First-principles data

Task: estimate the r2SCAN result for Zr<sub>4</sub>TiSe<sub>5</sub> (space group C2/m).
Answer: unit cell volume (20 atoms) 429.5 Å³ and volume per atom 21.48 Å³

Task: estimate the PBEsol result for GaInP<sub>2</sub> (space group P-4m2).
Answer: unit cell volume 181.2 Å³ and number of atoms in the cell 8

Task: estimate the MACE-MPA-0 (machine-learned potential) result for Pt<sub>2</sub>Al<sub>3</sub> (space group P-3m1).
Answer: unit cell volume (5 atoms) 80.80 Å³ and volume per atom 16.16 Å³

Q: What does PET-OMAD-S (machine-learned potential) give for PdAu6Al (space group Fmmm)?
A: The unit cell volume (Z = 4) is 520.3 Å³.